{"formula": "Al1 Ca1 Ga1", "sg": "No. 187", "case": "wavelength: 300, thickness: 10", "xc": "PBEsol, from the optical spectrum", "ħω_p (Drude) [eV]": 5.66}
{"formula": "Ir3 Se8", "sg": "No. 148", "xc": "r2SCAN, from the optical spectrum", "ħω_p (Drude) [eV]": 2.18}